Simulation summary

According to r2SCAN shifted to the HSE06 gap, orthorhombic Na2HoMoO4(PO4) (Ibca) (remark: 4f levels left out) has an E_onset (direct absorption, α = 1/μm) of 5.78 eV, a computed onset energy in excess of the band gap E_g of 0.03 eV, an E_onset (direct absorption, α = 10/μm) of 6.04 eV, an absorption coefficient at 589 nm from direct transitions of 0.00 per μm and a photovoltaic efficiency limit of a 0.5 μm film from direct optical transitions of 0.0 %. According to r2SCAN+U shifted to the HSE06 gap, tetragonal RbVCl2F (P4/mmm) has an E_onset (direct absorption, α = 1/μm) of 5.71 eV, a computed onset energy in excess of the band gap E_g of 1.87 eV, an E_onset (direct absorption, α = 10/μm) of 5.76 eV, an absorption coefficient at 589 nm from direct transitions of 0.00 per μm and a photovoltaic efficiency limit of a 0.5 μm film from direct optical transitions of 0.0 %. At the r2SCAN+rVV10 shifted to the HSE06 gap level, orthorhombic K2LiGeBr5 (Cmc21) shows an E_onset (direct absorption, α = 1/μm) of 3.51 eV, a computed onset energy in excess of the band gap E_g of 0.30 eV, an E_onset (direct absorption, α = 10/μm) of 4.27 eV, an absorption coefficient at 589 nm from direct transitions of 0.00 per μm and a photovoltaic efficiency limit of a 0.5 μm film from direct optical transitions of 1.1 %. At the r2SCAN+U shifted to the HSE06 gap level, InVF6 (R-3) shows an E_onset (direct absorption, α = 1/μm) of 5.26 eV, a computed onset energy in excess of the band gap E_g of 1.53 eV, an E_onset (direct absorption, α = 10/μm) of 7.40 eV, an absorption coefficient at 589 nm from direct transitions of 0.00 per μm and a photovoltaic efficiency limit of a 0.5 μm film from direct optical transitions of 0.1 %.